Simulation summary

Formula, Space group, Method, Result
Cd3ZnSeTe3, "P3m1, No. 156", MS2, unit cell volume 249.0 Å³; number of formula units Z 1
Au3Cu5In8, "P-3m1, No. 164", SevenNet-0 (machine-learned potential), volume of the conventional unit cell (Z = 1) 330.1 Å³
NbTi, Pm-3m, LDA, volume of the conventional unit cell 32.80 Å³; number of formula units Z 1
Cr2MnAs2, "P42/nmc, No. 137", r2SCAN+rVV10, volume of the conventional unit cell 166.3 Å³; number of formula units Z 2
WC-type MoN, -, BLYP, volume of the conventional unit cell 21.35 Å³; number of formula units Z 1; volume per atom 10.68 Å³
MgS, "F-43m, No. 216", PBEsol, unit cell volume (8 atoms) 180.2 Å³; volume per atom 22.53 Å³
Mo2Te3Se, "P21/m, No. 11", r2SCAN+rVV10, volume of the conventional unit cell 294.4 Å³; number of atoms in the cell 12
LiK2BiCl6, "R3, No. 146", r2SCAN, "unit cell volume (hexagonal axes, Z = 3) 833.4 Å³"
W2AlB2, "P4/mbm, No. 127", r2SCAN+rVV10, unit cell volume 107.9 Å³; number of atoms in the cell 10
Ag2SnTe2, "P-3m1, No. 164", HSEsol, cell volume 133.4 Å³; number of formula units Z 1; volume per atom 26.67 Å³
Ta3Nb3C2N, P3, r2SCAN, unit cell volume 123.7 Å³; number of formula units Z 1
ScO2, "P42/mnm, No. 136", LDA, conventional cell volume 72.69 Å³; number of atoms in the cell 6